Computed values

With r2SCAN+U, we obtain for Ti$_2$CaO$_4$ (Pmmn, #59) a mean Bader effective charge Q$_B$ of Ca of 1.59 e, a mean Bader effective charge Q$_B$ of Ti of 2.00 e and a mean Bader effective charge Q$_B$ of O of -1.40 e.
Calculations on C$_{10}$H$_{12}$IN$_5$O$_3$ (P2$_1$, #4) with r2SCAN+rVV10 yield a mean Bader effective charge Q$_B$ of C of 0.62 e, a mean Bader effective charge Q$_B$ of H of 0.22 e, a mean Bader effective charge Q$_B$ of O of -1.17 e, a mean Bader effective charge Q$_B$ of N of -1.11 e and a mean Bader effective charge Q$_B$ of I of 0.26 e.
With r2SCAN, we obtain for Ga$_2$AuAg$_5$ (Immm, #71) a mean Bader effective charge Q$_B$ of Ag of -0.04 e, a mean Bader effective charge Q$_B$ of Au of -0.41 e and a mean Bader effective charge Q$_B$ of Ga of 0.31 e.
With r2SCAN, we obtain for Sn$_7$Zn$_2$Ba$_3$ (Cmmm, #65) a mean Bader effective charge Q$_B$ of Ba of 1.20 e, a mean Bader effective charge Q$_B$ of Zn of -0.13 e and a mean Bader effective charge Q$_B$ of Sn of -0.48 e.
With r2SCAN+U, we obtain for A-site-ordered perovskite Mn$_4$Cu$_3$SmO$_{12}$ a mean Bader effective charge Q$_B$ of Sm of 2.21 e, a mean Bader effective charge Q$_B$ of Cu of 1.22 e, a mean Bader effective charge Q$_B$ of Mn of 1.97 e and a mean Bader effective charge Q$_B$ of O of -1.15 e.
Calculations on Ni$_4$ZrSc$_2$Ge$_2$Si$_2$ (Immm, #71) with r2SCAN yield a mean Bader effective charge Q$_B$ of Sc of 1.57 e, a mean Bader effective charge Q$_B$ of Zr of 1.56 e, a mean Bader effective charge Q$_B$ of Ni of -0.53 e, a mean Bader effective charge Q$_B$ of Ge of -1.11 e and a mean Bader effective charge Q$_B$ of Si of -0.19 e.
With r2SCAN, we obtain for CuY$_2$Sb (Amm2, #38) a mean Bader effective charge Q$_B$ of Y of 1.56 e, a mean Bader effective charge Q$_B$ of Cu of -1.38 e and a mean Bader effective charge Q$_B$ of Sb of -1.74 e.
With r2SCAN+rVV10, we obtain for RbCeSe2 (R-3m) a mean Bader effective charge Q$_B$ of Rb of 0.79 e, a mean Bader effective charge Q$_B$ of Ce of 1.82 e and a mean Bader effective charge Q$_B$ of Se of -1.30 e.
Calculations on GaTi$_6$P$_2$ (P$\bar{6}$2m, #189) with r2SCAN yield a mean Bader effective charge Q$_B$ of Ti of 1.03 e, a mean Bader effective charge Q$_B$ of Ga of -2.05 e and a mean Bader effective charge Q$_B$ of P of -2.07 e.
With r2SCAN, we obtain for RhP3O9 (P-1) a mean Bader effective charge Q$_B$ of Rh of 1.58 e, a mean Bader effective charge Q$_B$ of P of 3.88 e and a mean Bader effective charge Q$_B$ of O of -1.47 e.
Calculations on Ta2RhC (R-3m) with r2SCAN yield a mean Bader effective charge Q$_B$ of Ta of 1.54 e, a mean Bader effective charge Q$_B$ of Rh of -1.06 e and a mean Bader effective charge Q$_B$ of C of -2.01 e.
Calculations on Mn3FeSe6 (R3) with r2SCAN yield a mean Bader effective charge Q$_B$ of Mn of 1.18 e, a mean Bader effective charge Q$_B$ of Fe of 1.11 e and a mean Bader effective charge Q$_B$ of Se of -0.77 e.